First-principles data

According to r²SCAN, Sc2NiPt2 [Immm] has a principal EFG component Vzz at the Sc site of -2.84 ×10²¹ V/m², a Sc-site field-gradient asymmetry parameter of 0.03, a magnitude of the Sc quadrupole coupling constant of 15.1 MHz, a highest nuclear quadrupole resonance frequency of scandium of 3.24 MHz, a principal EFG component Vzz at the Ni site of 4.66 ×10²¹ V/m² and a Ni-site field-gradient asymmetry parameter of 0.20.
At the r2SCAN+U+rVV10 level, MnVCl6 [P1] shows an energy above hull (E_hull) of 0.0 meV/atom and a D_calc of 2.85 g/cm^3.
According to r²SCAN, NiPt [P4/nmm] (remark: metallic, and in good metals electrons carry most of the heat) has a B/G ratio of 2.59, a vl of 4.74 km s⁻¹, a transverse acoustic velocity of 2.39 km s⁻¹, a Debye velocity of 2.68 km s⁻¹, a ΘD of 339 K and a theoretical minimum κL of 0.96 W m-1 K-1.
According to r2SCAN shifted to the HSE06 gap, CaPaO2N [I4/mcm] has a direct absorption onset at α = 1 μm⁻¹ of 4.41 eV, a calculated offset of the absorption onset above the band gap of 1.03 eV, a direct absorption onset at α = 10 μm⁻¹ of 5.35 eV, an optical absorption coefficient for vertical transitions at a wavelength of 589 nm of 0.00 per μm and an ideal PCE at 0.5 μm absorber thickness (direct transitions only) of 0.1 %.
At the r2SCAN+rVV10 level, C12H20Cl8N2Ni3O2 [P-1] shows an elastic constant C11 of 39.8 GPa, an elastic constant C12 of 13.2 GPa, an elastic constant C13 of 11.8 GPa, an elastic constant C22 of 36.2 GPa, an elastic constant C23 of 11.3 GPa and an elastic constant C33 of 30.8 GPa.
At the r2SCAN with spin–orbit coupling level, holes in P4ON6 [Pnnm] shows a peak τ-scaled power factor σS²/τ at 300 K of 25 ×10¹⁰ W/(m K² s), a peak τ-scaled power factor σS²/τ at 600 K of 43 ×10¹⁰ W/(m K² s) and a peak τ-scaled power factor σS²/τ at 900 K of 48 ×10¹⁰ W/(m K² s).
According to r2SCAN+rVV10, anti-K2NiF4-type Ba4As2O has a first-neighbor distance r(Ba–O) of 2.57 Å and a first-neighbor distance r(Ba–As) of 3.26 Å.
According to r2SCAN+rVV10, HgSn13Se26 [P-1] has a total magnetic moment per atom of 0.00 Bohr magnetons per atom.
At the r2SCAN+rVV10 with HSE06 band edges level, Li on Sr's site in Sr5SeS4 [C2/m] (site 4i at 0.4 0 0.6) shows a number of singly occupied orbitals in the +2 charge state of 1, a number of singly occupied orbitals in the +1 charge state of 0.00, a number of singly occupied orbitals in the 0 charge state of 1 and a number of singly occupied orbitals in the -1 charge state of 0.00.
According to r2SCAN+U, NiCo3F8 [P1] has an incompressibility of 84 GPa.
At the r²SCAN level, Rb6HgO4 [P63mc] shows an energy above hull (E_hull) of 49 meV/atom, a cohesive energy per atom of 2.54 eV/atom, a D_calc of 5.13 g/cm^3 and a formation enthalpy with spin-orbit coupling of -1.056 eV/atom.
According to r²SCAN, HfTiC2 [R-3m] has an rms electron velocity at the Fermi level of 7.12 10⁵ m/s, an a-axis plasma frequency of 3.74 eV, a plasma frequency ωp along b of 3.74 eV and an intraband plasma frequency for c-axis polarisation of 3.89 eV.
At the r2SCAN+rVV10 level, ordered Rb0.5Na0.5HgBr3 [R-3] shows a principal EFG component Vzz at the Rb site of -2.84 ×10²¹ V/m², a Rb-site field-gradient asymmetry parameter of 0.00, a magnitude of the Rb quadrupole coupling constant of 9.16 MHz, a highest nuclear quadrupole resonance frequency of rubidium of 4.58 MHz, a principal EFG component Vzz at the Na site of 0.036 ×10²¹ V/m² and a Na-site field-gradient asymmetry parameter of 0.00.
At the Boltzmann equation in r2SCAN level, Li2SnS3 [Cc] shows a proportion of κL due to wave-like phonon tunnelling at 300 K (Boltzmann equation, r2SCAN) of 2.19 %, a ratio of maximum to minimum directional lattice thermal conductivity at 300 K from the Boltzmann transport equation with the r2SCAN functional of 1.76, a 300 K lattice thermal conductivity (LTC) in the lowest-κ direction from r2SCAN Boltzmann transport calculations of 4.58 W m-1 K-1, a mean relative phonon linewidth at 300 K (BTE, r2SCAN) of 1.44 % and a BTE-calculated mean phonon thermal conductivity κph at 300 K using the r²SCAN functional of 5.88 W m-1 K-1.
According to optPBE-vdW, ordered GaSe0.5S0.5 [P63mc] (remark: doubtful: it includes the strain energy of another functional's geometry) has a ΔHf of -0.65 eV/atom.
According to r2SCAN+rVV10, C10H8ClN [Pca21] has an electron occupation of the 2p subshell per carbon atom of 2.8, a band center ε_2p − E_VBM of occupied C states of -4.65 eV, an electron occupation of the 1s subshell per hydrogen atom of 0.7, a band center ε_1s − E_VBM of occupied H states of -5.26 eV, an electron occupation of the 2p subshell per nitrogen atom of 3.6 and a band center ε_2p − E_VBM of occupied N states of -3.18 eV.